Ga<sub>2</sub>B<sub>2</sub>AsPSb<sub>2</sub> (space group C2)
functional: revTPSS
remark: doubtful: it includes the strain energy of another functional's geometry
alloy formation enthalpy from the I212121 parent compounds GaBPSb and GaBAsSb: -3.574 meV per atom